1. Zn2Er (space group Imma, orthorhombic): r²SCAN unit cell volume 228.6 Å³, number of atoms in the cell 12
2. chalcopyrite MgSiAs2 (space group I-42d, tetragonal): GGA-PBE unit cell volume 385.3 Å³, number of formula units Z 4
3. Ga2Cu3Ti3B (space group Amm2, orthorhombic): PET-OMat-S (machine-learned potential) unit cell volume (Z = 2) 247.5 Å³, volume per atom 13.75 Å³
4. MoInO3 (space group P21/c, monoclinic): r²SCAN unit cell volume 1099 Å³, number of atoms in the cell 80, volume per atom 13.74 Å³
5. CaReO4 (space group Cmcm): r²SCAN unit cell volume 312.5 Å³, number of formula units Z 4
6. cubic double perovskite BiYBa2O6: r²SCAN unit cell volume (Z = 4) 636.8 Å³
7. chalcopyrite AlCuSe2: vdW-DF2 unit cell volume (Z = 4) 385.6 Å³
8. SmBiW2O9 (space group Pnma): SCAN unit cell volume 732.2 Å³, number of formula units Z 4, volume per atom 14.08 Å³